First-principles data

Boltzmann equation in PET-MAD, on a structure that the potential relaxed and DFT didn't gives Ag1 Na3 O6 Pb2 in C2/m (temperature: 300) a mean lattice thermal conductivity at 300 K by the Boltzmann equation in a learned potential of 2.00 W/(m K), a lattice thermal conductivity in its best direction at 300 K by the Boltzmann equation in a learned potential of 2.41 W/(m K), a lattice thermal conductivity in its worst direction at 300 K by the Boltzmann equation in a learned potential of 1.43 W/(m K), a ratio of the best direction's lattice thermal conductivity to the worst's at 300 K by the Boltzmann equation in a learned potential of 1.68, a mean lattice thermal conductivity with one isotope of each element at 300 K by the Boltzmann equation in a learned potential of 2.00 W/(m K) and a mean width of the phonons, as a share of their frequency, at 300 K by the Boltzmann equation in a learned potential of 6.0 %.
r2SCAN+D3(BJ) gives a sheet of As in Cmce (2 layers) a cleavage energy of 0.5 J/m2.
r²SCAN predicts that Ge2 Pd1 Y1 in Immm has a calculated band gap of 0.0 eV.
r²SCAN predicts that Ba2 Cr1 O6 Ru1 in R-3m has a largest atomic moment of 2.13 μB and a magnetisation of 0.00 T.
GGA-PBEsol gives Bi1 Fe3 Ga1 in R-3m (-1.6% biaxial strain in the (0001) plane) a density of states within about 0.2 eV of the Fermi level of 0.550 states/eV per atom, a spin polarisation near the Fermi level of 12.72 % and a largest spin moment on one atom of 2.102 μB.
HSE gives zinc blende beryllium selenide a calculated band gap of 3.5 eV. Measurements on it find a band gap of 4.2 eV.
GGA-PBEsol predicts that cubic potassium metatantalate (remark: doubtful) has a hole mass (harmonic mean over directions) of 1.450 m_e.
linear response in PBEsol predicts that Pd1 Po2 Pt1 in P-3m1 has an electron-phonon coupling λ of 0.56.